Simulation summary

Calculations on AsVSe4 (space group P-6m2) with PBE+D3(BJ) yield a unit-cell volume (Z = 1) of 125.3 Å³ and a volume per atom of 20.89 Å³.

Calculations on Hf2AlC MAX phase with r2SCAN+SOC yield a unit-cell volume of 131.9 Å³ and a number of formula units Z of 2.

With r2SCAN+rVV10, we obtain for BiAuS2 (space group R-3m, #166) a unit-cell volume (hexagonal axes, Z = 3) of 256.7 Å³.

Calculations on dicalcium ruthenate (space group Pbca, #61) with r2SCAN+rVV10 yield a unit-cell volume of 348.0 Å³, a number of atoms in the cell of 28 and a volume per atom of 12.43 Å³.

Calculations on LaCoSi (space group P4/nmm, #129) with SevenNet-0 (machine-learned potential) yield a unit-cell volume of 120.5 Å³ and a number of atoms in the cell of 6.

With r2SCAN+rVV10, we obtain for ScCoNi3As4 (space group Pm, #6) a unit-cell volume (72 atoms) of 1048 Å³ and a volume per atom of 14.55 Å³.

Calculations on Sc2TeSe2 (space group Immm, #71) with r2SCAN+rVV10 yield a unit-cell volume of 265.5 Å³ and a number of formula units Z of 2.

With r²SCAN, we obtain for AgCu2Al (space group R3m) a unit-cell volume (hexagonal axes, 24 atoms) of 327.6 Å³.

With TM, we obtain for FeAu2Cu (space group P4/mmm, #123) a unit-cell volume (Z = 1) of 57.56 Å³.

With r²SCAN, we obtain for Sc2Mg3Ni2 (space group Cmmm) a unit-cell volume of 267.5 Å³ and a number of formula units Z of 2.

Calculations on Y3In2N5 (space group R-3m) with MACE-MPA-0 (machine-learned potential) yield a unit-cell volume (hexagonal axes) of 422.2 Å³ and a number of formula units Z of 3.

Calculations on Cu2MnSnSe4 (space group I-4) with r²SCAN yield a unit-cell volume of 378.9 Å³ and a number of atoms in the cell of 16.

With PET-OMat (a learned potential that was trained on PBE), at its own relaxed structure and not DFT's, we obtain for trichromium silicide (space group Pm-3n, #223) a unit-cell volume of 91.92 Å³ and a number of formula units Z of 2.

With SevenNet-0 (machine-learned potential), we obtain for PtAg2In (space group I-4m2) (remark: doubtful: it relaxed to a cell whose proportions differ from the given one's by over 8%) a unit-cell volume (8 atoms) of 143.2 Å³.

With PBE, we obtain for CuNiSe2 (space group P3m1, #156) a unit-cell volume of 79.50 Å³ and a number of atoms in the cell of 4.

With r²SCAN, we obtain for Ce3Zr5O16 (space group C222, #21) a unit-cell volume (48 atoms) of 584.6 Å³.

Calculations on La3Sb2Se3 (space group P4/nmm, #129) with r²SCAN yield a unit-cell volume of 459.0 Å³ and a number of atoms in the cell of 16.

Calculations on Au6InAl (space group P4/mmm) with HSE12s yield a unit-cell volume of 141.5 Å³ and a number of atoms in the cell of 8.

Calculations on Dy2HoIn3Te6 (space group C2/m, #12) with r2SCAN+rVV10 yield a unit-cell volume (Z = 2) of 791.3 Å³.

With PBEsol, we obtain for Cu3In (space group I4/mmm, #139) a unit-cell volume (Z = 2) of 108.8 Å³.

Calculations on niobium pentoxide (space group Pmmn, #59) with r²SCAN yield a unit-cell volume of 196.2 Å³ and a number of atoms in the cell of 14.

Calculations on Sr2InNbO6 (space group P4/mmm) with SevenNet-l3i5 (machine-learned potential) yield a unit-cell volume (Z = 1) of 142.7 Å³.

With r²SCAN, we obtain for Al2AsSb (space group P-4m2, #115) a unit-cell volume of 104.3 Å³ and a number of formula units Z of 1.

Calculations on BaLiCu2 (space group R3m, #160) with r²SCAN yield a unit-cell volume (hexagonal axes) of 276.7 Å³ and a number of formula units Z of 3.